| compound | space group | method | result |
|---|---|---|---|
| calcium diantimonide | P21/m, #11 | r2SCAN+rVV10 | number of electrons in occupied 5s states per Sb atom 1.8; occupied Sb 5s band centre relative to EF -9.49 eV; number of electrons in occupied 5p states per Sb atom 3.8; occupied Sb 5p band centre relative to EF -2.96 eV |
| olivine lithium iron arsenate | - | r2SCAN+U | number of electrons in occupied 3d states per Fe atom 6.2; occupied Fe 3d band centre relative to the VBM -3.26 eV; number of electrons in occupied 4s states per As atom 0.5; occupied As 4s band centre relative to the VBM -10.14 eV; number of electrons in occupied 4p states per As atom 1.2; occupied As 4p band centre relative to the VBM -6.60 eV |
| Ta2VGa2 | P4/mbm, #127 | r2SCAN | number of electrons in occupied 5d states per Ta atom 4.1; occupied Ta 5d band centre relative to EF -2.14 eV; number of electrons in occupied 3d states per V atom 3.8; occupied V 3d band centre relative to EF -1.23 eV; number of electrons in occupied 4s states per Ga atom 1.0; occupied Ga 4s band centre relative to EF -7.44 eV |
| MgHfIn | P63/mmc | r2SCAN | number of electrons in occupied 5d states per Hf atom 3.2; occupied Hf 5d band centre relative to EF -1.88 eV; number of electrons in occupied 5s states per In atom 1.3; occupied In 5s band centre relative to EF -6.42 eV; number of electrons in occupied 5p states per In atom 3.0; occupied In 5p band centre relative to EF -2.72 eV |
| mawbyite (PbFe2(AsO4)2(OH)2) | - | r2SCAN+U | number of electrons in occupied 2p states per O atom 5.0; occupied O 2p band centre relative to the VBM -3.02 eV |
| Ag2Cu3Cl8 | C2/m, #12 | r2SCAN+U | number of electrons in occupied 4d states per Ag atom 9.9; occupied Ag 4d band centre relative to the VBM -2.02 eV; number of electrons in occupied 3d states per Cu atom 9.4; occupied Cu 3d band centre relative to the VBM -4.24 eV; number of electrons in occupied 3p states per Cl atom 5.5; occupied Cl 3p band centre relative to the VBM -3.15 eV |
| ZrCu3Zn | P21/m, #11 | r2SCAN | number of electrons in occupied 4d states per Zr atom 3.3; occupied Zr 4d band centre relative to EF -2.26 eV; number of electrons in occupied 3d states per Cu atom 9.7; occupied Cu 3d band centre relative to EF -3.39 eV; number of electrons in occupied 3d states per Zn atom 10; occupied Zn 3d band centre relative to EF -7.49 eV |
| NdCoSb3 | Pbcm | r2SCAN | number of electrons in occupied 5p states per Sb atom 3.4; occupied Sb 5p band centre relative to EF -3.19 eV |
| MgIr4Si6 | I-42m, #121 | r2SCAN | number of electrons in occupied 5d states per Ir atom 8.1; occupied Ir 5d band centre relative to EF -4.22 eV; number of electrons in occupied 3p states per Si atom 2.7; occupied Si 3p band centre relative to EF -4.50 eV |
| BiAsTe3 | P21/m, #11 | r2SCAN+rVV10 | number of electrons in occupied 4p states per As atom 3.0; occupied As 4p band centre relative to the VBM -3.95 eV; number of electrons in occupied 5s states per Te atom 1.9; occupied Te 5s band centre relative to the VBM -10.75 eV; number of electrons in occupied 5p states per Te atom 4.2; occupied Te 5p band centre relative to the VBM -2.29 eV |
| C11H4Cl2F3N5O3S4 | P-1, #2 | r2SCAN+rVV10 | number of electrons in occupied 2p states per F atom 5.1; occupied F 2p band centre relative to the VBM -6.79 eV |
| Ca8Sn2Bi | C2/m, #12 | r2SCAN | number of electrons in occupied 6p states per Bi atom 4.9; occupied Bi 6p band centre relative to EF -2.62 eV |
| C26H20MnN10O4S2 | P-1, #2 | r2SCAN+rVV10 | number of electrons in occupied 2p states per N atom 3.4; occupied N 2p band centre relative to the VBM -5.08 eV; number of electrons in occupied 1s states per H atom 0.6; occupied H 1s band centre relative to the VBM -7.45 eV; number of electrons in occupied 3p states per S atom 4.3; occupied S 3p band centre relative to the VBM -2.74 eV |
| ordered HgSe0.5S0.5 | P-4m2, #115 | r2SCAN+rVV10 | number of electrons in occupied 5d states per Hg atom 10; occupied Hg 5d band centre relative to EF -6.62 eV; number of electrons in occupied 4p states per Se atom 5.0; occupied Se 4p band centre relative to EF -2.54 eV; number of electrons in occupied 3p states per S atom 5.0; occupied S 3p band centre relative to EF -2.92 eV |
| ZrPd9Ga2 | P4/mmm, #123 | r2SCAN | number of electrons in occupied 4d states per Zr atom 2.8; occupied Zr 4d band centre relative to EF -3.04 eV; number of electrons in occupied 4d states per Pd atom 9.3; occupied Pd 4d band centre relative to EF -2.78 eV; number of electrons in occupied 4s states per Ga atom 1.3; occupied Ga 4s band centre relative to EF -6.16 eV |
| CsPdP2O7 | C2, #5 | r2SCAN | number of electrons in occupied 5p states per Cs atom 6.0; occupied Cs 5p band centre relative to the VBM -6.24 eV; number of electrons in occupied 4d states per Pd atom 8.2; occupied Pd 4d band centre relative to the VBM -2.73 eV; number of electrons in occupied 3p states per P atom 1.1; occupied P 3p band centre relative to the VBM -6.07 eV |
| BaCu2SiSe4 | I222 | r2SCAN+rVV10 | number of electrons in occupied 5p states per Ba atom 6.0; occupied Ba 5p band centre relative to the VBM -13.65 eV; number of electrons in occupied 3d states per Cu atom 9.8; occupied Cu 3d band centre relative to the VBM -2.22 eV; number of electrons in occupied 3p states per Si atom 2.3; number of electrons in occupied 4p states per Se atom 4.8 |
| Rb2K4Co2O5 | P42/mnm, #136 | r2SCAN+U | number of electrons in occupied 2p states per O atom 5.3; occupied O 2p band centre relative to the VBM -2.18 eV |
| CoRhPt2 | P4mm | r2SCAN | number of electrons in occupied 3d states per Co atom 7.6; occupied Co 3d band centre relative to EF -3.03 eV; number of electrons in occupied 4d states per Rh atom 8.2; occupied Rh 4d band centre relative to EF -2.86 eV; number of electrons in occupied 5d states per Pt atom 9.0; occupied Pt 5d band centre relative to EF -3.47 eV |
| Tl2PaTaO6 | Fm-3m | r2SCAN | number of electrons in occupied 5f states per Pa atom 1.5; occupied Pa 5f band centre relative to the VBM -2.88 eV; number of electrons in occupied 5d states per Ta atom 2.3; occupied Ta 5d band centre relative to the VBM -4.63 eV; number of electrons in occupied 2p states per O atom 4.8; occupied O 2p band centre relative to the VBM -3.08 eV |
| FeRhIr6 | P4/mmm, #123 | r2SCAN | number of electrons in occupied 3d states per Fe atom 6.5; occupied Fe 3d band centre relative to EF -3.54 eV; number of electrons in occupied 4d states per Rh atom 8.1; occupied Rh 4d band centre relative to EF -3.65 eV; number of electrons in occupied 5d states per Ir atom 7.9; occupied Ir 5d band centre relative to EF -3.68 eV |
| K2TaTe3O12 | R-3m, #166 | r2SCAN | number of electrons in occupied 3p states per K atom 6.0; occupied K 3p band centre relative to EF -14.59 eV; number of electrons in occupied 5d states per Ta atom 2.3; occupied Ta 5d band centre relative to EF -6.26 eV; number of electrons in occupied 5s states per Te atom 0.8; occupied Te 5s band centre relative to EF -11.60 eV |
| Ac2Br5 | P21/m, #11 | r2SCAN+rVV10 | number of electrons in occupied 6d states per Ac atom 1.6; number of electrons in occupied 5f states per Ac atom 0.4; occupied Ac 5f band centre relative to the VBM -4.51 eV; number of electrons in occupied 4p states per Br atom 5.3; occupied Br 4p band centre relative to the VBM -4.71 eV |
| La2Ir3CuAs4 | P-4m2, #115 | r2SCAN | number of electrons in occupied 3d states per Cu atom 9.7; occupied Cu 3d band centre relative to EF -3.24 eV; number of electrons in occupied 4s states per As atom 1.5; occupied As 4s band centre relative to EF -12.01 eV; number of electrons in occupied 4p states per As atom 3.5; occupied As 4p band centre relative to EF -4.46 eV |